Simulation summary

| Crystal | Space group | Case | Functional | Remark | Result |
|---|---|---|---|---|---|
| Ti4IrZn | C2/m | - | DFT-r2SCAN | - | unscreened plasma energy of free electrons 2.82 eV; least unscreened plasma energy over polarisations 2.05 eV; lowest plasmon 15.74 eV; sunlight absorbed by an opaque piece 41 %; daylight through a 10 nm film 17 %; width of hyperbolic range 0.00 eV |
| Rb2Ge2S5 | C2/c | - | r2SCAN+rVV10 | without LO-TO splitting | top optical phonon 478 cm-1 |
| C2GeSi7 | R3m | - | DFT-HSE06 | - | calculated band gap 0.00 eV |
| Br$_6$Pb$_2$Sn | R$\bar{3}$m | at 3 GPa | DFT-HSE06 | - | calculated band gap 2.72 eV |
| GeSi$_3$Sn | R3m | - | DFT-PBEsol | - | lowest optical phonon at the zone centre (negative if imaginary) 47.51 cm⁻¹ |
| NbRu (101)/BaMg$_2$Sb$_2$ (10$\bar{1}$1) interface | - | - | r2SCAN+rVV10 | - | shortest distance across 2.64 Å; interface dipole 1.53 eV |
| Sr3MgSb2O9 | P-3m1 | - | r2SCAN shifted to the HSE06 gap | - | refractive index at long wavelengths 1.88; electronic permittivity 3.53; refractive index at 589 nm 1.91; birefringence at long wavelengths 0.013; birefringence at 589 nm 0.016; Abbe number 37 |
| GeMg$_2$N$_4$Si | Pmn2$_1$ | neutral Si monovacancy, Si-rich | DFT-r2SCAN | ends as another defect, in which one N atom has moved into the empty site | change of net moment 0.0 μB |
| Bi$_2$GeSe$_4$ | R3m | - | r2SCAN+rVV10 | - | electron mass (in the ab plane) 0.28 m_e; electron mass (along c) 7.6 m_e |
| BNiTa | Pnma | - | DFT-r2SCAN | - | permittivity at 633 nm (ε1) 5.2; permittivity at 633 nm (ε2) 25 |
| K-terminated KMgF$_3$ (001) covered by Au (001) | - | - | r2SCAN+rVV10 with HSE06 band edges | - | electron barrier 5.69 eV |
| As$_2$CdLi$_2$Zn | R3m | - | DFT-r2SCAN | - | density 4.997 g/cm³; mean distance to the nearest neighbour 2.595 Å; lattice constant a 4.310 Å; lattice constant c 21.16 Å; mean distance from the As site to its 8 nearest neighbours 2.643 Å |
| Al$_3$As$_4$Ga | P$\bar{4}$3m | -3% biaxial strain in the (001) plane | PET-OMat-S+D3(BJ) (machine-learned potential) | - | mean lattice thermal conductivity at 300 K 40.23 W/(m K); lattice thermal conductivity across the c axis at 300 K 39.15 W/(m K); lattice thermal conductivity along the c axis at 300 K 42.38 W/(m K); mean lattice thermal conductivity at 300 K with a single isotope of each element 40.62 W/(m K) |
| Co$_2$In$_4$Sc$_5$ | Pbam | - | DFT-r2SCAN | - | electrons per atom (filled shells, In 5p) 2.5; band centre from the Fermi level (filled shells, In 5p) -2.48 eV |
| La$_4$O$_{27}$Ti$_2$W$_7$ | Cmmm | wavelength: 633, thickness: 10 | DFT-r2SCAN | - | least plasma energy over polarisations 0.86 eV; ratio of the second-greatest to the greatest of the three principal plasma energies 0.71; width of the clear window above the lowest plasmon 1.81 eV; reflectance at 633 nm 44 %; plasmonic quality −ε1/ε2 at 633 nm 0.84; lightness L* 49 |
| Bi$_3$NbO$_7$ | C222$_1$ | - | DFT-r2SCAN | signs depend on the cell's orientation | second-harmonic coefficient (d14) -0.25 pm/V |
| Pb$_5$PoS$_4$ | Immm | - | r2SCAN+rVV10 | - | energy above hull 53 meV/atom; cohesive energy 3.58 eV/atom; density 8.07 g/cm³; formation energy with spin-orbit coupling -0.437 eV/atom |
| Ca$_3$MgS$_4$ | Cmmm | - | mBJ | - | median energy of the optical transitions 7.303 eV |
| Ni3PdZn4As4 | P-43m | - | DFT-PBEsol | - | longitudinal speed of sound in a polycrystal 4.649 km/s; transverse speed of sound in a polycrystal 1.996 km/s; elastic Debye temperature 270.9 K |
| Ag$_2$MgSr$_2$ | P4/mbm | - | the RPA on formation and cohesion (on r2SCAN's orbitals) | - | formation energy by the RPA -0.21 eV per atom; cohesive energy by the RPA 2.19 eV per atom |
| C$_{13}$H$_{13}$N | P2$_1$ | - | r2SCAN+rVV10 | - | distance to the next valence band 0.00 eV |
| HfZrCSe | P-6m2 | - | DFT-r2SCAN | - | plasma frequency 3.00 eV; rms Fermi velocity 5.85 ×10⁵ m/s; resistivity times mean free path 35.1 ×10⁻¹⁶ Ω m²; lowest plasma frequency 2.36 eV; highest plasma frequency 3.27 eV; resistivity times mean free path along best axis 29.1 ×10⁻¹⁶ Ω m² |
| Ba$_2$SSe$_3$Si | P2$_1$ | - | r2SCAN+rVV10 | - | bulk modulus 33 GPa |
| ILuO$_3$Ti | C2/m | - | DFT-HSE06 | - | calculated band gap 2.83 eV |